| Formula | Symmetry | lab value | Method | Result |
|---|---|---|---|---|
| LaAg4In | F-43m | - | r2SCAN | shear modulus 33.8 GPa; Young's modulus 89.1 GPa; ν 0.32; volumetric mass density 8.96 g/cm^3; B 82.8 GPa; universal elastic anisotropy (AU) 0.26 |
| HoRhGe | Pnma, #62 | - | r2SCAN | shear modulus 61 GPa; Young's modulus 158 GPa |
| W17O47 | P2/m | - | r2SCAN+U | shear modulus 87 GPa |
| Rh4SiP | R-3m, #166 | - | r2SCAN | shear modulus 71.7 GPa; Young's modulus 195 GPa; ν 0.36; volumetric mass density 9.20 g/cm^3; B 235 GPa; universal elastic anisotropy (AU) 3.3 |
| KZn2(HPO4)(PO4) | P-1, #2 | - | r2SCAN | shear modulus 17.1 GPa; Young's modulus 45.4 GPa; ν 0.33; volumetric mass density 3.00 g/cm^3; B 44.1 GPa; universal elastic anisotropy (AU) 0.57 |
| HoNiC2 | Amm2 | - | r2SCAN | shear modulus 108 GPa; Young's modulus 269 GPa |
| tungsten bronze-type K2CeTa5O15 | - | - | r2SCAN+U | shear modulus 106 GPa; Young's modulus 265 GPa; ν 0.26; volumetric mass density 7.29 g/cm^3; B 181 GPa; universal elastic anisotropy (AU) 0.42 |
| EuHgGeSe4 | Ama2, #40 | density 6.606 g/cm³ (orthorhombic, calculated from X-ray cell) | r2SCAN+rVV10 | shear modulus 20.0 GPa; Young's modulus 51.1 GPa; ν 0.28; volumetric mass density 6.54 g/cm^3; B 36.7 GPa; universal elastic anisotropy (AU) 0.47 |
| Ca4IrAu | C2/c, #15 | - | r2SCAN | shear modulus 12.4 GPa; Young's modulus 33.5 GPa; ν 0.35; volumetric mass density 5.42 g/cm^3; B 36.8 GPa; universal elastic anisotropy (AU) 5.5 |
| AgZn3 | P-6m2 | - | r2SCAN | shear modulus 39 GPa; Young's modulus 102 GPa |
| Sr12Zn6Al | Im-3, #204 | - | r2SCAN | shear modulus 9.6 GPa; Young's modulus 24.7 GPa; ν 0.28; volumetric mass density 3.48 g/cm^3; B 18.9 GPa; universal elastic anisotropy (AU) 0.11 |
| ordered Hf0.5Ti0.5IrCuGa | P-4m2, #115 | - | r2SCAN | shear modulus 36.2 GPa; Young's modulus 102 GPa; ν 0.41; volumetric mass density 12.5 g/cm^3; B 190 GPa; universal elastic anisotropy (AU) 4.4 |
| C15H13NO | Cc, #9 | - | r2SCAN+rVV10 | shear modulus 5.9 GPa; Young's modulus 15.3 GPa; ν 0.30; volumetric mass density 1.38 g/cm^3; B 11.9 GPa; universal elastic anisotropy (AU) 3.3 |
| orthorhombic BaSi2 | - | - | r2SCAN+rVV10 | shear modulus 22 GPa; Young's modulus 55 GPa |
| LaPt3P | P4mm, #99 | - | r2SCAN | shear modulus 59.2 GPa; Young's modulus 159 GPa; ν 0.34; volumetric mass density 13.7 g/cm^3; B 166 GPa; universal elastic anisotropy (AU) 0.11 |
| Cu3Be2O5 | P-4m2 | - | r2SCAN+U | shear modulus 43 GPa; Young's modulus 120 GPa |
| Li4As2O7 | P-1, #2 | - | r2SCAN | shear modulus 29.5 GPa; Young's modulus 74.6 GPa; ν 0.26; volumetric mass density 3.19 g/cm^3; B 51.5 GPa; universal elastic anisotropy (AU) 0.53 |
| Ta3Mo2Os | P-3m1, #164 | - | r2SCAN | shear modulus 125 GPa; Young's modulus 323 GPa |
| Y5MgRh4 | P4/mmm, #123 | - | r2SCAN | shear modulus 30.2 GPa; Young's modulus 80.6 GPa; ν 0.34; volumetric mass density 6.80 g/cm^3; B 78.4 GPa; universal elastic anisotropy (AU) 0.31 |
| MgZrCo | Cmcm, #63 | - | r2SCAN | shear modulus 28.9 GPa; Young's modulus 76.1 GPa; ν 0.32; volumetric mass density 5.20 g/cm^3; B 68.4 GPa; universal elastic anisotropy (AU) 7.1 |
| Mn2CoB2 | P4/mbm | - | r2SCAN | shear modulus 160 GPa; Young's modulus 387 GPa |
| Cu3Au-type Pt3In | - | density 18.33 g/cm³ (yixunite, given as specific gravity) | r2SCAN | shear modulus 67.3 GPa; Young's modulus 183 GPa; ν 0.36; volumetric mass density 18 g/cm^3; B 220 GPa; universal elastic anisotropy (AU) 0.36 |
| Sr4Ta3VO12 | Im-3m | - | r2SCAN+U | shear modulus 96.6 GPa; Young's modulus 244 GPa; ν 0.26; volumetric mass density 7.29 g/cm^3; B 173 GPa; universal elastic anisotropy (AU) 0.41 |
| anti-ThCr2Si2-type Er2BiO2 | - | - | r2SCAN | shear modulus 38.2 GPa; Young's modulus 99.0 GPa; ν 0.30; volumetric mass density 9.82 g/cm^3; B 79.0 GPa; universal elastic anisotropy (AU) 1.1 |